| formula | space group | functional | result |
|---|---|---|---|
| Ba4Au2Sc2HfO8 | I4/mmm | DFT (r2SCAN) | unit cell volume (Z = 2) 596.4 Å³ |
| IrPd3Ge2Si2 | P4mm | DFT (PBEsol) | cell volume 116.3 Å³; number of formula units Z 1 |
| Be2Hg3SSe4 | I-4m2 | optPBE-vdW | cell volume V (Z = 2) 485.8 Å³; volume per atom 24.29 Å³ |
| Sr2PbNbO6 | Fm-3m | DFT-LDA | unit cell volume 591.2 Å³; number of atoms in the cell 40 |
| GeGaSbSe | P3m1 | rVV10 | cell volume V (4 atoms) 112.5 Å³ |
| ZrTi2Si2 | P4/mbm | DFT (PBEsol) | unit cell volume (10 atoms) 159.1 Å³ |
| SrNiP2 | Cmcm | r²SCAN+rVV10 | unit-cell volume (Z = 4) 383.5 Å³; volume per atom 23.97 Å³ |
| calcium fluorotitanate | Fm-3m | hybrid DFT (HSE06) | conventional cell volume 564.6 Å³; number of formula units Z 4 |
| Zr5Cd | P4/mmm | MS-PBEl | unit cell volume (Z = 1) 136.3 Å³ |
| HfTaRu2 | Fm-3m | DFT (r2SCAN) | unit cell volume (16 atoms) 259.7 Å³; volume per atom 16.23 Å³ |
| Cr4Mo3 | C2/m | DFT (PBEsol) | volume of the unit cell 182.8 Å³; number of formula units Z 2 |
| Zn2Mn2S3Te | Pm | HSEsol | cell volume V 171.3 Å³; number of formula units Z 1 |
| B20 manganese silicide | - | SevenNet-l3i5 (machine-learned potential) | conventional cell volume 92.28 Å³; number of atoms in the cell 8 |
| Ca2ZnP2 | I4/mmm | DFT (PBEsol) | volume of the conventional unit cell 251.3 Å³; number of formula units Z 2 |
| InO(NO3) | P21/c | rev-vdW-DF2 | unit cell volume 312.2 Å³; number of formula units Z 4 |
| AlSiS | R-3m | hybrid DFT (HSE06) | unit cell volume (hexagonal axes) 415.4 Å³; number of formula units Z 6; volume per atom 23.08 Å³ |
| SrCoF4 | I41/a | r²SCAN+U | unit cell volume 343.9 Å³; number of atoms in the cell 24 |
| AuPt2Sn | P4/mmm | DFT (r2SCAN) | unit cell volume (4 atoms) 68.07 Å³ |
| palladium monosilicide | Pm-3m | DFT (PBEsol) | unit cell volume 27.78 Å³; number of atoms in the cell 2; volume per atom 13.89 Å³ |
| La3Al4 | Immm | DFT (PBEsol) | unit cell volume (14 atoms) 374.5 Å³ |
| CoAgNi2Ge4 | Pm | DFT (PBEsol) | volume of the unit cell (8 atoms) 113.0 Å³ |
| CePt | Cmcm | DFT (PBEsol) | volume of the unit cell 180.1 Å³; number of formula units Z 4 |
| Ca2Si2AsP2Br3 | Cm | DFT (PBE) | conventional cell volume 549.4 Å³; number of formula units Z 2; volume per atom 27.47 Å³ |
| Na2Te | Fm-3m | DFT (PBEsol) | conventional cell volume 381.6 Å³; number of atoms in the cell 12; volume per atom 31.80 Å³ |